Within DFT-r2SCAN, tin replacing gallium in monoclinic LaGa intermetallic (space group C2/c) (1 in 14) is found to have a unit-cell parameter a of 4.615 Å, a b-axis lattice constant of 11.56 Å, a c-axis length of 4.260 Å, a mean dopant–neighbour distance over the 2 closest atoms of 2.771 Å and a per-atom volume change ΔV/V_0 of 1.243 %. Within r²SCAN with spin–orbit coupling, rhombohedral ordered Hg0.5Cd0.5Te0.5S0.5 (space group R3m) (remark: The undoped crystal's own electrons and holes change the coefficient by 10 μV/K or more up to 10¹⁹ per cm³ at 300 K, up to 10¹⁹ at 600 K and up to 10²⁰ at 900 K, and the second set's often at heavier doping and lower temperature too. Those values, of which some even have their sign reversed, hang on the gap, and on giving electrons and holes the same relaxation time. r2SCAN can close a real gap. HSE06 gives these bands a gap of 0.04 eV) is found to have a σ_aa/τ at zero doping and T = 300 K of 0.94 ×10¹⁸ per Ω m s, a σ_aa/τ at zero doping and T = 600 K of 2.6 ×10¹⁸ per Ω m s, a σ_aa/τ at zero doping and T = 900 K of 4.5 ×10¹⁸ per Ω m s, a conductivity-to-relaxation-time ratio (undoped, c direction, 300 K) of 0.34 ×10¹⁸ per Ω m s, a conductivity-to-relaxation-time ratio (undoped, c direction, 600 K) of 1.2 ×10¹⁸ per Ω m s and a conductivity-to-relaxation-time ratio (undoped, c direction, 900 K) of 2.3 ×10¹⁸ per Ω m s. Lithium replacing calcium in beta-Ca2SiO4 (space group P21/c) (site 4e at 0.3 0.66 0.57, in the growth that favours it most) was studied in r²SCAN with HSE06 band edges (remark: further charges may be stable), where its E_form (E_F at midgap) equals -0.42 eV. Within DFT-r2SCAN, Sc3NiAl3Sn2 (space group P-62m) is found to have a Fermi-level density of states g(E_F) in the presence of SOC of 0.59 per eV per atom.